DFT results

According to r2SCAN+rVV10, C8H2I3NO4Pb in P31 has a mean net atomic charge of Pb from Bader analysis of 1.48 e, a mean net atomic charge of C from Bader analysis of 0.44 e, a mean net atomic charge of O from Bader analysis of -1.26 e, a mean net atomic charge of N from Bader analysis of -1.25 e, a mean net atomic charge of H from Bader analysis of 0.44 e and a mean net atomic charge of I from Bader analysis of 0.14 e.

At the HSE06 level, Ta4GeSiN2 in P-6m2 (on the lattice of V4GeSiN2) shows a DOS within ~0.2 eV of EF of 0.446 states/eV per atom.

At the r2SCAN level, Mg3Sn2 in R-3c (remark: metallic, and in good metals electrons carry most of the heat) shows a bulk/shear modulus ratio of 2.89, a P-wave velocity VP of 4.10 km s⁻¹, a transverse speed of sound of 1.99 km s⁻¹, a mean sound velocity vm of 2.24 km s⁻¹, a Debye temp. of 228 K and a κph,min of 0.52 W/mK.

According to r2SCAN+rVV10 shifted to the HSE06 gap, NH4La(C2O4)(SO4)·H2O in P21/c has a photon energy at which the direct absorption coefficient reaches 1 μm⁻¹ of 5.38 eV, a computed absorption threshold measured from the band-gap energy of 0.14 eV, a photon energy at which the direct absorption coefficient reaches 10 μm⁻¹ of 6.59 eV, an α_dir(589 nm) of 0.00 per μm and an ideal solar cell efficiency for a 0.5 μm thick absorber with direct absorption only of 0.0 %.

At the r2SCAN level, AlGaIrCa in C2/m shows a plasma frequency ωp of 4.54 eV, an rms band velocity at the Fermi level of 5.78 ×10⁵ m/s, a product of resistivity and mean free path of 14.7 ×10⁻¹⁶ Ω m², a smallest intraband plasma frequency of 2.43 eV, a maximum plasma frequency of 5.40 eV and a ρ0λ along the best axis of 10.6 ×10⁻¹⁶ Ω m².

At the r2SCAN level, Mg14YCa in P-6m2 shows a bulk elastic modulus of 37 GPa.

According to r2SCANh, monoclinic MoGd2O6 (remark: the magnetic order is undecided) has a total magnetic moment per atom of 0.00 μB per atom.

According to HSE06, MoNb2ZrN4 in P3m1 has a DOS within ~0.4 eV of EF of 0.283 states/eV per atom.

According to HSE06, Mg4RbSb3 in P4/mmm has a computed electronic band gap of 1.29 eV.

According to r2SCAN, Ti4LaN6 in Cmcm has a Vzz(La) of -12.5 ×10²¹ V/m², a ηQ(La) of 0.75, a La NQCC (absolute value) of 62.3 MHz and a La NQR frequency ν_NQR (highest line) of 12.5 MHz.

At the r2SCAN+rVV10 level, ordered Cs0.5K1.5S in P-4m2 shows a Vzz(Cs) of -2.87 ×10²¹ V/m², a ηQ(Cs) of 0.00, a Cs NQCC (absolute value) of 0.238 MHz, a Cs NQR frequency ν_NQR (highest line) of 0.051 MHz, a Vzz(S) of 1.79 ×10²¹ V/m² and a ηQ(S) of 0.99.

According to PBEsol, AgNiTi4 in P4/mmm has a bulk elastic modulus of 138 GPa.